With DFT (r2SCAN), we obtain for NdPtSe3 (space group Cmcm) (remark: 4f moments left out) a magnetic moment of 0.00 μB/formula unit.
With hybrid DFT (HSE06), we obtain for InAsTe3 (space group P21/c) a net magnetic moment of 0.00 μB per formula unit.
Calculations on Gd3InO (space group Pm-3m) with PBEsol+SOC (remark: other calculations of this phase find no net moment) yield a total magnetic moment of 21.16 μB per formula unit.
With DFT (PBEsol), we obtain for FePt (iron platinum) (space group Pm-3m) (remark: not the ground state) a total spin moment of 3.40 μB/formula unit.